[r2SCANh] MgNi₃Fe₅Cr₃O₁₆ (space group Cm, monoclinic): band gap calculated with the r2SCANh hybrid functional = 2.16 eV, difference between the direct and fundamental band gaps (r2SCANh) = 0.11 eV